We ran HSE06+SOC on n-type conduction in orthorhombic Sr2CaP4 (Fdd2, #43) and found that its maximum S²σ/τ at 300 K is 11 ×10¹⁰ W/(m K² s), its maximum S²σ/τ at 600 K is 28 ×10¹⁰ W/(m K² s) and its maximum S²σ/τ at 900 K is 41 ×10¹⁰ W/(m K² s).

We ran HSE06+SOC on n-type conduction in tetragonal Sr3Ti2O5F4 (I4/mmm, #139) and found that its (PF/τ)_max (300 K, abs(S) ≥ 100 μV/K) is 6.2 ×10¹⁰ W/(m K² s).

When holes in Mg2InSbO6 (R3) is calculated with r2SCAN+SOC, the maximum S²σ/τ at 300 K is 28 ×10¹⁰ W/(m K² s), the maximum S²σ/τ at 600 K is 28 ×10¹⁰ W/(m K² s) and the maximum S²σ/τ at 900 K is 26 ×10¹⁰ W/(m K² s).

When holes in the valence band of orthorhombic Sr2TaN3 (Cmc2_1, #36) is calculated with HSE06+SOC, the maximum S²σ/τ at 300 K is 12 ×10¹⁰ W/(m K² s), the maximum S²σ/τ at 600 K is 19 ×10¹⁰ W/(m K² s) and the maximum S²σ/τ at 900 K is 21 ×10¹⁰ W/(m K² s).